First-principles data

CdN2 [Pnnm], no spin by r2SCAN+rVV10 → average volume per atom 13 A^3/atom